Compound	Space group	Functional	Result
SnSiO4	Cmmm	MACE-MPA-0 (machine-learned potential)	unit cell volume 122.6 Å³; number of formula units Z 2; volume per atom 10.21 Å³
LiTlO	P3m1	rev-vdW-DF2	unit cell volume 48.42 Å³; number of atoms in the cell 3
Nb2IrPd	P4/mmm	DFT-r2SCAN	unit cell volume (Z = 1) 63.64 Å³
TiS	P63/mmc	DFT-PBE	unit cell volume 59.44 Å³; number of formula units Z 2
CdMgTe2	P3m1	revPBE	unit cell volume 147.1 Å³; number of formula units Z 1
Sr2HfZrSe2S4	P2_1/m	r2SCANh	unit cell volume 475.6 Å³; number of formula units Z 2
Li2PdH4	I4/mmm	DFT-r2SCAN	unit cell volume (14 atoms) 129.8 Å³
AgAuHgSiSe4	I-4	DFT (LDA)	unit cell volume (16 atoms) 390.7 Å³
CoAl3	P4/mmm	EAM (force field)	unit cell volume 60.79 Å³; number of atoms in the cell 4
Ti3Cd	P6_3/mmc	DFT (LDA)	unit cell volume (8 atoms) 132.4 Å³
W6Ni6C	Fd-3m	DFT-PBE	unit cell volume (104 atoms) 1300 Å³
Gd3Sc5O12	Ia-3d	DFT-r2SCAN	unit cell volume (160 atoms) 2130 Å³